Calculated properties

LuBiO4 (space group P2/c, No. 13) by PET-MAD-S 1.6 (machine-learned potential) (remark: doubtful) → unit cell volume 150.6 Å³, number of formula units Z 2
KCdI2Br (space group P4/mmm, No. 123) by PBEsol → unit cell volume 186.7 Å³, number of atoms in the cell 5
Hg4SSeTe2 (space group P3m1) by HSE06 → unit cell volume 251.7 Å³, number of atoms in the cell 8
6H-SiC (space group P6_3mc, No. 186) by GFN1-xTB (tight binding) → volume of the unit cell (Z = 6) 135.4 Å³
Hf9AlSi4 (space group Fmmm, No. 69) by r2SCAN → unit cell volume 4146 Å³, number of formula units Z 16, volume per atom 18.51 Å³
Bi2STeCl2 (space group P3m1, No. 156) by PET-MAD-S 1.6+D3(BJ) (machine-learned potential) → unit cell volume 181.7 Å³, number of atoms in the cell 6
Ti3MoSi4 (space group Pmmm, No. 47) by r2SCAN → volume of the conventional unit cell (8 atoms) 115.2 Å³
CdZn4O5 (space group Cm, No. 8) by MACE-MPA-0 (machine-learned potential) → unit-cell volume 264.1 Å³, number of formula units Z 2, volume per atom 13.20 Å³
InBAsP (space group Pmm2) by PBE → conventional cell volume (4 atoms) 79.15 Å³
K2Ti5N7 (space group R-3m) by r2SCAN → unit cell volume (hexagonal axes, Z = 3) 478.4 Å³
Ba2MgF6 (space group P-3m1, No. 164) by SevenNet-0 (machine-learned potential) → conventional cell volume 135.2 Å³, number of atoms in the cell 9, volume per atom 15.02 Å³
Co3SiC (space group Cmcm) by PBEsol → unit cell volume (20 atoms) 191.0 Å³
TiCo5 (space group Cm, No. 8) by PBEsol → unit cell volume (12 atoms) 131.1 Å³
SnInSeS (space group R3m, No. 160) by PBEsol → volume of the unit cell (hexagonal axes, Z = 3) 290.6 Å³
La4BiSbO4 (space group Cmmm) by MS-PBEl → volume of the unit cell 468.5 Å³, number of atoms in the cell 20
NbCoAs (space group Pnma, No. 62) by r2SCAN → volume of the conventional unit cell 167.2 Å³, number of atoms in the cell 12
La8Ge3Te4S (space group R-3m, No. 166) by r2SCAN+rVV10 → unit-cell volume (hexagonal axes) 1522 Å³, number of formula units Z 3
FeIr3 (space group Pm-3m, No. 221) by PET-MAD-S 1.6 (machine-learned potential) → cell volume 53.27 Å³, number of formula units Z 1, volume per atom 13.32 Å³
In2GaAsSb2 (space group Cm) by PBEsol → unit cell volume (12 atoms) 287.1 Å³
wurtzite H4NF by MACE-MPA-0 (machine-learned potential) → unit cell volume 121.9 Å³, number of atoms in the cell 12
Mo6IrAl (space group Pm-3, No. 200) by HSE06 → unit cell volume (8 atoms) 119.9 Å³
La2TaNb(PO4)4(SO4)2 (space group P1, No. 1) by HSE06 → unit cell volume (34 atoms) 538.9 Å³
wurtzite CdTe (space group P63mc) by r2SCAN → unit cell volume (4 atoms) 141.1 Å³, volume per atom 35.28 Å³
MoNiSi2 (space group P4/nmm, No. 129) by HSE06 → conventional cell volume 102.3 Å³, number of formula units Z 2